DFT results

Formula	Symmetry	Functional	Remark	Result
Au3Pd4Pt	I4/mmm	r2SCAN	-	unit cell volume (16 atoms) 254.4 Å³
orthorhombic bismuth vanadate	-	r2SCAN+U	-	volume of the conventional unit cell (24 atoms) 319.4 Å³
CGe3PbSi3	Cm	MACE-MPA-0 (machine-learned potential)	doubtful: it relaxed to a cell whose proportions differ from the given one's by over 8%	cell volume V 324.0 Å³; number of atoms in the cell 16
Al2Mn	P4/mmm	PBEsol	-	volume of the unit cell 46.76 Å³; number of formula units Z 1
AlBiGa2N4	Pm	PBE	-	volume of the unit cell (8 atoms) 107.3 Å³
Ir3Sc2Zn	P-3m1	LDA	-	cell volume V (6 atoms) 88.70 Å³
AgNbO6Te	P-31c	r2SCAN	-	conventional cell volume (Z = 2) 246.2 Å³; volume per atom 13.68 Å³
La2Pt3Al4Si	P-4m2	r2SCAN	-	unit-cell volume 195.0 Å³; number of atoms in the cell 10; volume per atom 19.50 Å³
marcasite-type ruthenium diphosphide	Pnnm	LDA	-	unit-cell volume (Z = 2) 84.49 Å³
Ba4Ca4Sr	I4/mmm	r2SCAN	-	cell volume (Z = 2) 992.0 Å³
AgAl4Cu2	R-3m	PBEsol	-	unit-cell volume (hexagonal axes) 309.5 Å³; number of formula units Z 3; volume per atom 14.74 Å³
AlCrSi	Fdd2	r2SCAN	-	cell volume V 305.0 Å³; number of atoms in the cell 24; volume per atom 12.71 Å³
Nb2Si6Ta	C222	r2SCAN+SOC	-	unit cell volume (18 atoms) 261.0 Å³
NaRhSnZr	F-43m	WC	-	unit cell volume (16 atoms) 287.0 Å³
As3CoMo2	P2_1/m	r2SCAN	-	cell volume (24 atoms) 373.2 Å³; volume per atom 15.55 Å³
Cu3Ge4I7Te2	P3m1	HSE06+D3	-	unit cell volume (16 atoms) 458.7 Å³; volume per atom 28.67 Å³
FeZrF7	P21/c	r2SCAN+U+rVV10	-	unit cell volume (Z = 4) 449.3 Å³
O7Sr3TiV	I4mm	r2SCAN+U	-	volume of the unit cell 306.5 Å³; number of formula units Z 2
AsO5Sb	C2/c	SevenNet-l3i5 (machine-learned potential)	-	unit cell volume (28 atoms) 392.2 Å³
CdK2Sb2Sr	Pmc2_1	r2SCAN+rVV10	-	unit cell volume 397.6 Å³; number of atoms in the cell 12
NTi6	P-31m	r2SCAN	-	unit-cell volume (Z = 1) 107.7 Å³
In3Ti5	P4/mmm	r2SCAN	-	unit cell volume 151.4 Å³; number of atoms in the cell 8
Cl6Cs2NiPb	Fm-3m	r2SCAN+rVV10	-	cell volume 1142 Å³; number of formula units Z 4
B2C2FeTb	I4/mmm	PBE	-	cell volume (48 atoms) 461.8 Å³
B4CoFe3	Pm	r2SCAN	-	cell volume V (8 atoms) 63.76 Å³
TaNbP2	Cm	PBE	-	unit cell volume 255.7 Å³; number of atoms in the cell 16
NbCu3	P4/mmm	PET-OMAD-S (machine-learned potential)	-	cell volume (Z = 1) 51.87 Å³; volume per atom 12.97 Å³
CrO6Ra2U	Fm-3m	r2SCAN+U	-	unit cell volume 596.4 Å³; number of atoms in the cell 40
Fe2Mn2Ni6Pd5Pt	Fmmm	PBEsol	-	cell volume (Z = 4) 801.6 Å³
CoBi2Te4	R-3m	LDA	doubtful	unit-cell volume (hexagonal axes) 578.1 Å³; number of atoms in the cell 21
titanium orthosilicate	F-43m	MACE-MPA-0 (machine-learned potential)	-	unit cell volume (24 atoms) 501.0 Å³
hcp lanthanum	P6_3/mmc	BLYP	-	cell volume V (2 atoms) 81.14 Å³